First-principles data

Task: estimate the r2SCAN+DMFT at 600 K with a fixed double counting result for HoFe2B2 (holmium iron boride) (I4/mmm, #139).
Answer: relative change in ρ at one-tenth of the assumed scattering rate 40 % and paramagnetic DMFT electronic thermal conductivity at 600 K 18.3 W/(m K)